DFT results

[r2SCAN+rVV10] ThGaKCl₆ (No. 163): conventional cell volume = 580.7 Å³, number of formula units Z = 2
[PET-OMAD-S (machine-learned potential)] Co2AlSi2 (P-3m1): unit cell volume (5 atoms) = 60.19 Å³
[HSE06+D3(BJ)] MoZrS₄ (No. 160): unit cell volume (hexagonal axes, 18 atoms) = 334.8 Å³
[r²SCAN] Y₄Sb₂S₃ (No. 187): volume of the conventional unit cell (9 atoms) = 248.6 Å³, volume per atom = 27.63 Å³